Calculated properties

With HSE06 with spin–orbit coupling, we obtain for n-type carriers in tetragonal bismuthyl bromide (P4/nmm) a thermoelectric power at 300 K and a carrier density of 1e+18 cm⁻³ of -418 μV/K, a thermoelectric power at 300 K and a carrier density of 1e+19 cm⁻³ of -225 μV/K, a thermoelectric power at 300 K and a carrier density of 1e+20 cm⁻³ of -81 μV/K and a thermoelectric power at 300 K and a carrier density of 1e+21 cm⁻³ of -17 μV/K. With HSE06 with spin–orbit coupling, we obtain for n-type carriers in TiNbSbO₆ (P1̄) a thermoelectric power at 300 K and a carrier density of 1e+18 cm⁻³ of -763 μV/K, a thermoelectric power at 300 K and a carrier density of 1e+19 cm⁻³ of -565 μV/K, a thermoelectric power at 300 K and a carrier density of 1e+20 cm⁻³ of -367 μV/K and a thermoelectric power at 300 K and a carrier density of 1e+21 cm⁻³ of -174 μV/K.